Simulation summary

We ran r2SCAN on Sc<sub>8</sub>FeCu<sub>2</sub> (C2/m, #12) and found that its conventional cell volume (Z = 2) is 439.1 Å³ and its volume per atom is 19.96 Å³. When Hg2PCl (P3m1) is calculated with PET-MAD-S 1.6 (machine-learned potential), the conventional cell volume is 113.6 Å³ and the number of atoms in the cell is 4. We ran SevenNet-0 (machine-learned potential) on InAlGa2O6 (Cm) and found that its conventional cell volume is 229.3 Å³ and its number of formula units Z is 2. We ran r²SCAN+rVV10 on Na<sub>2</sub>SnSe<sub>3</sub> (Cmc2<sub>1</sub>, #36) and found that its conventional cell volume is 730.6 Å³, its number of atoms in the cell is 24 and its volume per atom is 30.44 Å³. When La2S3 (R-3c) is calculated with r2SCAN, the conventional cell volume (hexagonal axes, Z = 6) is 891.5 Å³ and the volume per atom is 29.72 Å³. When MnFePtCo5 (Pmmm) is calculated with SevenNet-0 (machine-learned potential), the conventional cell volume (Z = 1) is 92.74 Å³. We ran r2SCAN on Al4PAs2Sb (Cmmm) and found that its conventional cell volume is 302.6 Å³ and its number of formula units Z is 2. We ran HISS on In<sub>3</sub>AlN<sub>4</sub> (R3m, #160) and found that its conventional cell volume (hexagonal axes) is 333.4 Å³ and its number of formula units Z is 3. We ran HSEsol on vacancy-ordered double perovskite cesium palladium(IV) bromide (Fm-3m, #225) and found that its conventional cell volume is 1200 Å³ and its number of atoms in the cell is 36. When Cs2Ni(CO3)2 (C2/m) is calculated with PBE, the conventional cell volume (Z = 2) is 432.5 Å³. We ran r2SCAN on MoNi<sub>3</sub>Rh<sub>3</sub> (P6<sub>3</sub>/m, #176) and found that its conventional cell volume (Z = 2) is 178.1 Å³ and its volume per atom is 12.72 Å³. When LaNiSi (I41md) is calculated with LDA, the conventional cell volume is 231.4 Å³, the number of atoms in the cell is 12 and the volume per atom is 19.28 Å³.